Calculated properties

Within r²SCAN+D3(BJ), a two-dimensional (2D) nanosheet of CuP2BiSe6 in R-3 (2-layer-thick film) is found to have an energy of cleavage of 0.33 J/m².
Within r²SCAN+D3(BJ)-ATM, a two-dimensional (2D) nanosheet of In2Ga4Te3S3 in Cm (layer number N = 1) is found to have an energy of cleavage of 0.24 J/m².
Within HSE06+D3, a two-dimensional (2D) nanosheet of LuSbI6 in C2 (2-layer-thick film) is found to have an energy of cleavage of 0.12 J/m².
Within rVV10, a two-dimensional (2D) nanosheet of Co2AsTe2 in P63/mmc (layer number N = 1) is found to have an energy of cleavage of 0.57 J/m².
A two-dimensional (2D) nanosheet of TiMo2S6 in Cm (layer number N = 1) was studied in r²SCAN+D3(BJ), where its energy of cleavage equals 0.46 J/m².
A two-dimensional (2D) nanosheet of GeSSe in Pmm2 (layer number N = 1) was studied in HSE06+D3, where its energy of cleavage equals 0.18 J/m².
Within r²SCAN+rVV10, a two-dimensional (2D) nanosheet of Ge2O3 in R-3 (2-layer-thick film) is found to have an energy of cleavage of 0.28 J/m².
Within rev-vdW-DF2, a two-dimensional (2D) nanosheet of orthorhombic WTe2 (2-layer-thick film) is found to have an energy of cleavage of 0.36 J/m².
Within PET-OMat-S+D3(BJ) (machine-learned potential), a two-dimensional (2D) nanosheet of ordered GaTe0.5S0.5 in P63mc (layer number N = 1) is found to have an energy of cleavage of 0.31 J/m².
A two-dimensional (2D) nanosheet of Y2GeCl2 in R-3m (3-layer-thick film) was studied in SevenNet-0+D3(BJ) (machine-learned potential), where its energy of cleavage equals 0.29 J/m².
A two-dimensional (2D) nanosheet of Sn2PtS6 in C2/m (2-layer-thick film) was studied in rev-vdW-DF2, where its energy of cleavage equals 0.32 J/m².
Within rVV10, a sheet of Hf3Ti2Se10 in C2/m (1 layer) is found to have an energy of cleavage of 0.40 J/m².
Within rev-vdW-DF2, a two-dimensional (2D) nanosheet of In3GaSe2S2 in Pm (2-layer-thick film) is found to have an energy of cleavage of 0.26 J/m².
A two-dimensional (2D) nanosheet of InGaS2Se in Cmc21 (2-layer-thick film) was studied in LDA, where its energy of cleavage equals 0.18 J/m².
A sheet of TiS2I2 in P-1 (1 layer) was studied in HSE06+D3, where its energy of cleavage equals 0.17 J/m².
A two-dimensional (2D) nanosheet of Y2O2BrI in P4mm (2-layer-thick film) was studied in rVV10, where its energy of cleavage equals 0.33 J/m².